DFT results

formula & symmetry & method & result \\
\hline
Mg5Cu6Al & Immm & r2SCAN & energy above hull 62 meV/atom; cohesive energy 3.07 eV/atom; states at Fermi level 0.25 per eV per atom; unenhanced Sommerfeld coefficient 7.2 mJ/(mol K²); density 4.97 g/cm³ \\
BaHg6 & Pnma & r2SCAN & energy above hull 0.0 meV/atom; cohesive energy 1.02 eV/atom; states at Fermi level 0.45 per eV per atom; unenhanced Sommerfeld coefficient 7.49 mJ/(mol K²); density 11.46 g/cm³; formation energy with spin-orbit coupling -0.357 eV/atom \\